DFT results

Compound & Symmetry & Theory & Result \\
\hline
CaSn$_{2}$O$_{5}$ & Cmcm & DFT (r2SCAN) & vibrational entropy (50 K) 9.6 J/(mol K); vibrational entropy (100 K) 36.8 J/(mol K); vibrational entropy (200 K) 100.0 J/(mol K); vibrational entropy (298 K) 155.2 J/(mol K); vibrational entropy (600 K) 275.2 J/(mol K); vibrational entropy (1000 K) 372.8 J/(mol K) \\
MgIrO$_{4}$ & Pnc2 & DFT (r2SCAN) & vibrational entropy (100 K) 18.0 J/(mol K); vibrational entropy (200 K) 57.6 J/(mol K); vibrational entropy (298 K) 96.0 J/(mol K); vibrational entropy (600 K) 183.0 J/(mol K); vibrational entropy (1000 K) 255.6 J/(mol K) \\